{"compound": "Mn2FeGe", "space_group": "P4/mmm", "method": "r2SCAN", "μ₀M (noncollinearity allowed) [T]": 1.06, "energy gain of the most stable spin configuration, collinear or otherwise, over ferromagnetic alignment [meV per magnetic atom]": 68}